DFT results

formula & symmetry & method & result \\
\hline
NiMnLaC$_{2}$ & I$\bar{4}$m2 & r²SCAN & E$_{F}$-referenced center of mass of the occupied Ni 3d partial DOS -3.20 eV; C 2p orbital occupancy per atom 3.3; E$_{F}$-referenced center of mass of the occupied C 2p partial DOS -4.33 eV \\
La4Sb3S & P2/c & r²SCAN+rVV10 & E$_{F}$-referenced center of mass of the occupied Sb 5p partial DOS -2.26 eV; S 3p orbital occupancy per atom 4.7; E$_{F}$-referenced center of mass of the occupied S 3p partial DOS -4.23 eV \\